Simulation summary

When La2MgGeO6 [R-3] (at 300 K) is calculated with r2SCAN, the median mean free path (MFP) of heat-conducting phonons is 5.6 nm, the median group speed of heat-conducting phonon modes is 2.6 km s⁻¹ and the median lifetime of heat-carrying phonons is 2.3 ps.
When hP12-WB2 [P63/mmc] (at 300 K) is calculated with r2SCAN, the median mean free path (MFP) of heat-conducting phonons is 230 nm, the median group speed of heat-conducting phonon modes is 3.3 km s⁻¹ and the median lifetime of heat-carrying phonons is 70 ps.
When Ba2In2O5 [Pmm2] (300 K) is calculated with r2SCAN, the median mean free path (MFP) of heat-conducting phonons is 20 nm, the median group speed of heat-conducting phonon modes is 2.5 km s⁻¹ and the median lifetime of heat-carrying phonons is 8.3 ps.
We ran r2SCAN on Sr2Cu3O5 [Cmmm] (300 K) and found that its median mean free path (MFP) of heat-conducting phonons is 23 nm, its median group speed of heat-conducting phonon modes is 3.2 km s⁻¹ and its median lifetime of heat-carrying phonons is 6.0 ps.
We ran r2SCAN on NiCr2Se4 [C2/m] (300 K) and found that its median mean free path (MFP) of heat-conducting phonons is 19 nm, its median group speed of heat-conducting phonon modes is 2.4 km s⁻¹ and its median lifetime of heat-carrying phonons is 7.9 ps.
When PbMnO(BO3) [Pnma] (at 300 K) is calculated with r2SCAN+U, the median mean free path (MFP) of heat-conducting phonons is 20 nm, the median group speed of heat-conducting phonon modes is 1.8 km s⁻¹ and the median lifetime of heat-carrying phonons is 11 ps.
When dissakisite-(La) (CaLaMgAl2Si3O12(OH)) (600 K) is calculated with r2SCAN, the median mean free path (MFP) of heat-conducting phonons is 6.3 nm, the median group speed of heat-conducting phonon modes is 3.0 km s⁻¹ and the median lifetime of heat-carrying phonons is 2.2 ps.
We ran r2SCAN on Ca3Al2P4 [C2/c] (600 K) and found that its median mean free path (MFP) of heat-conducting phonons is 8.8 nm, its median group speed of heat-conducting phonon modes is 3.5 km s⁻¹ and its median lifetime of heat-carrying phonons is 2.3 ps.
We ran r2SCAN+rVV10 on CuCrP2S6 [P21/c] (600 K) and found that its median mean free path (MFP) of heat-conducting phonons is 26 nm, its median group speed of heat-conducting phonon modes is 2.9 km s⁻¹ and its median lifetime of heat-carrying phonons is 8.7 ps.
We ran r2SCAN on bazirite (BaZrSi3O9) (300 K) and found that its median mean free path (MFP) of heat-conducting phonons is 19 nm, its median group speed of heat-conducting phonon modes is 2.9 km s⁻¹ and its median lifetime of heat-carrying phonons is 7.9 ps.
We ran r2SCAN+U on V2MoF8 [C2/m] (600 K) and found that its median mean free path (MFP) of heat-conducting phonons is 10 nm, its median group speed of heat-conducting phonon modes is 2.6 km s⁻¹ and its median lifetime of heat-carrying phonons is 3.8 ps.
We ran r2SCAN on BaAuO2 [C2/m] (600 K) and found that its median mean free path (MFP) of heat-conducting phonons is 5.1 nm, its median group speed of heat-conducting phonon modes is 1.8 km s⁻¹ and its median lifetime of heat-carrying phonons is 3.4 ps.
We ran r2SCAN on Sr6ScAl(BO3)6 [R-3] (300 K) and found that its median mean free path (MFP) of heat-conducting phonons is 25 nm, its median group speed of heat-conducting phonon modes is 3.3 km s⁻¹ and its median lifetime of heat-carrying phonons is 7.4 ps.
When CuSO4 [P21/m] (at 300 K) is calculated with r2SCAN+rVV10, the median mean free path (MFP) of heat-conducting phonons is 7.6 nm, the median group speed of heat-conducting phonon modes is 2.0 km s⁻¹ and the median lifetime of heat-carrying phonons is 3.3 ps.
We ran r2SCAN+rVV10 on Ga2S3 [Cmc21] (at 600 K) and found that its median mean free path (MFP) of heat-conducting phonons is 17 nm, its median group speed of heat-conducting phonon modes is 2.6 km s⁻¹ and its median lifetime of heat-carrying phonons is 5.5 ps.
We ran r2SCAN on SrGe4O9 [P321] (at 600 K) and found that its median mean free path (MFP) of heat-conducting phonons is 1.5 nm, its median group speed of heat-conducting phonon modes is 1.8 km s⁻¹ and its median lifetime of heat-carrying phonons is 0.91 ps.
We ran r2SCAN+U on delafossite CuCoO2 (600 K) and found that its median mean free path (MFP) of heat-conducting phonons is 48 nm, its median group speed of heat-conducting phonon modes is 4.2 km s⁻¹ and its median lifetime of heat-carrying phonons is 10 ps.
When Sr2Ag(PO4)2 [C2/m] (300 K) is calculated with r2SCAN, the median mean free path (MFP) of heat-conducting phonons is 12 nm, the median group speed of heat-conducting phonon modes is 2.5 km s⁻¹ and the median lifetime of heat-carrying phonons is 4.8 ps.
We ran r2SCAN on FeTh2S5 [C2/c] (600 K) and found that its median mean free path (MFP) of heat-conducting phonons is 15 nm, its median group speed of heat-conducting phonon modes is 2.2 km s⁻¹ and its median lifetime of heat-carrying phonons is 5.3 ps.
We ran r2SCAN+U on NiV2O6 [P-1] (300 K) and found that its median mean free path (MFP) of heat-conducting phonons is 33 nm, its median group speed of heat-conducting phonon modes is 3.6 km s⁻¹ and its median lifetime of heat-carrying phonons is 7.5 ps.
When Ca4PtO6 [R-3c] (300 K) is calculated with r2SCAN, the median mean free path (MFP) of heat-conducting phonons is 16 nm, the median group speed of heat-conducting phonon modes is 3.1 km s⁻¹ and the median lifetime of heat-carrying phonons is 4.2 ps.
We ran r2SCAN on AgCu2SbS4 [I-42m] (300 K) and found that its median mean free path (MFP) of heat-conducting phonons is 24 nm, its median group speed of heat-conducting phonon modes is 1.8 km s⁻¹ and its median lifetime of heat-carrying phonons is 13 ps.
When Sr3Ga2P4 [C2/c] (300 K) is calculated with r2SCAN, the median mean free path (MFP) of heat-conducting phonons is 42 nm, the median group speed of heat-conducting phonon modes is 2.7 km s⁻¹ and the median lifetime of heat-carrying phonons is 13 ps.
We ran r2SCAN on LiSi2B [P42/nmc] (300 K) and found that its median mean free path (MFP) of heat-conducting phonons is 56 nm, its median group speed of heat-conducting phonon modes is 5.4 km s⁻¹ and its median lifetime of heat-carrying phonons is 9.1 ps.
We ran r2SCAN+rVV10 on Cu2MnSnTe4 [I-42m] (300 K) and found that its median mean free path (MFP) of heat-conducting phonons is 94 nm, its median group speed of heat-conducting phonon modes is 1.7 km s⁻¹ and its median lifetime of heat-carrying phonons is 54 ps.
We ran r2SCAN on Ba3MgSi2 [Ibam] (600 K) and found that its median mean free path (MFP) of heat-conducting phonons is 12 nm, its median group speed of heat-conducting phonon modes is 1.7 km s⁻¹ and its median lifetime of heat-carrying phonons is 6.7 ps.
When GeTeSe [P1] (at 300 K) is calculated with r2SCAN+rVV10, the median mean free path (MFP) of heat-conducting phonons is 14 nm, the median group speed of heat-conducting phonon modes is 1.5 km s⁻¹ and the median lifetime of heat-carrying phonons is 9.0 ps.
When Ag2PdPt3S8 [P2/m] (600 K) is calculated with r2SCAN, the median mean free path (MFP) of heat-conducting phonons is 40 nm, the median group speed of heat-conducting phonon modes is 2.0 km s⁻¹ and the median lifetime of heat-carrying phonons is 17 ps.
We ran r2SCAN on CaZr(AsO4)2 [I-4m2] (600 K) and found that its median mean free path (MFP) of heat-conducting phonons is 13 nm, its median group speed of heat-conducting phonon modes is 3.7 km s⁻¹ and its median lifetime of heat-carrying phonons is 3.3 ps.
When Tl6TeO12 [R-3] (600 K) is calculated with r2SCAN, the median mean free path (MFP) of heat-conducting phonons is 22 nm, the median group speed of heat-conducting phonon modes is 2.0 km s⁻¹ and the median lifetime of heat-carrying phonons is 7.2 ps.
When GdTa7O19 [P-6c2] (300 K) is calculated with r2SCAN, the median mean free path (MFP) of heat-conducting phonons is 8.6 nm, the median group speed of heat-conducting phonon modes is 2.7 km s⁻¹ and the median lifetime of heat-carrying phonons is 4.2 ps.
When CuPt-ordered InGaAs2 (300 K) is calculated with r2SCAN+rVV10, the median mean free path (MFP) of heat-conducting phonons is 160 nm, the median group speed of heat-conducting phonon modes is 2.3 km s⁻¹ and the median lifetime of heat-carrying phonons is 76 ps.